- GaInN$_2$ (space group No. 115): PET-OMAD-S (machine-learned potential) volume of the conventional unit cell 53.38 Å³, number of formula units Z 1
- Ga$_2$GeSe (space group No. 122): r2SCAN meta-GGA unit cell volume (Z = 4) 380.0 Å³, volume per atom 23.75 Å³
- PtIrNi2Al4 (space group Pmm2): AM05 unit cell volume (Z = 1) 102.5 Å³
- CdZn$_5$MgTe$_7$ (space group No. 8): DFT (PBEsol) volume of the unit cell (Z = 2) 825.1 Å³
- V$_2$O$_5$ (space group No. 55): DFT (PBEsol) cell volume (Z = 2) 194.7 Å³, volume per atom 13.91 Å³
- Ga$_5$Ni$_2$Y (space group No. 71): r2SCAN meta-GGA volume of the conventional unit cell (Z = 2) 255.4 Å³
- Ga$_3$Zn$_3$Ti (space group No. 166): r²SCAN+SOC unit cell volume (hexagonal axes, 21 atoms) 345.7 Å³
- Tl$_3$Hg$_4$Tm (space group No. 229): r2SCAN meta-GGA volume of the conventional unit cell (Z = 2) 416.0 Å³
- SnGeSi$_6$ (space group No. 111): r2SCAN meta-GGA unit cell volume 176.2 Å³, number of formula units Z 1
- alpha-Sn (space group Fd-3m): TPSS volume of the unit cell (8 atoms) 288.1 Å³
- Al$_2$CuRh$_3$ (space group No. 123): DFT (PBEsol) volume of the unit cell 77.55 Å³, number of formula units Z 1, volume per atom 12.92 Å³
- Al$_3$Cu$_3$MoNb (space group No. 6): DFT (PBE) volume of the unit cell (16 atoms) 232.8 Å³
- NaCl-type MgSe: DFT (PBEsol) cell volume 161.7 Å³, number of formula units Z 4
- Ir$_3$RuSi$_8$ (space group No. 12): PET-OMat-S (machine-learned potential) unit cell volume 374.6 Å³, number of atoms in the cell 24
- GaCuCa$_2$ (space group No. 11): r²SCAN+rVV10 volume of the conventional unit cell 198.6 Å³, number of atoms in the cell 8
- MnBaO$_2$ (space group No. 152): SevenNet-0 (machine-learned potential) unit cell volume 223.2 Å³, number of formula units Z 3
- Ga$_8$TeSe$_7$ (space group No. 156): PBE+D3(BJ) unit cell volume 404.5 Å³, number of formula units Z 1, volume per atom 25.28 Å³
- CuPdAsSe (space group No. 129): OFR2 volume of the conventional unit cell 173.5 Å³, number of formula units Z 2
- LaHSe$_2$ (space group No. 11): DFT (PBEsol) unit cell volume 192.0 Å³, number of formula units Z 2
- ZnRuLaSrBa$_2$O$_8$ (space group No. 38): SevenNet-0 (machine-learned potential) cell volume (28 atoms) 429.1 Å³, volume per atom 15.32 Å³
- Mo$_2$W$_3$Hf$_3$N$_8$ (space group No. 6): DFT-LDA volume of the conventional unit cell 165.2 Å³, number of formula units Z 1
- Ba2YAlSe5 (space group P-1): r²SCAN+rVV10 unit cell volume (Z = 2) 525.1 Å³
- rock-salt CaTe (space group No. 225): DFT-LDA conventional cell volume (Z = 4) 241.7 Å³
- Zn$_2$AgCsCl$_6$ (space group No. 15): r²SCAN+rVV10 cell volume (40 atoms) 1082 Å³, volume per atom 27.05 Å³
- MnO$_2$ (space group No. 87): HSE06 hybrid DFT (remark: not the ground state) unit cell volume (24 atoms) 267.2 Å³
- MoTiSi$_2$ (space group No. 11): SevenNet-0 (machine-learned potential) volume of the unit cell (Z = 2) 115.0 Å³
- Pd$_3$Ru$_4$V$_8$ (space group No. 139): r2SCAN meta-GGA cell volume (30 atoms) 416.4 Å³
- Sn$_2$Cs$_2$O$_3$ (space group No. 166): MACE-MPA-0 (machine-learned potential) unit cell volume (hexagonal axes, 21 atoms) 610.5 Å³
- Ta2WIr (space group P4/mmm): DFT (PBE) conventional cell volume 66.80 Å³, number of formula units Z 1
- ScGaN2 (space group P3m1): PET-OMat-S (machine-learned potential) unit-cell volume 52.92 Å³, number of atoms in the cell 4
- C$_{10}$H$_{10}$AgF$_6$N$_4$PS (space group No. 18): r²SCAN+rVV10 cell volume V 679.8 Å³, number of formula units Z 2
- Sn$_4$PdRhBa$_2$ (space group No. 38): r2SCAN meta-GGA cell volume V (Z = 2) 436.6 Å³, volume per atom 27.29 Å³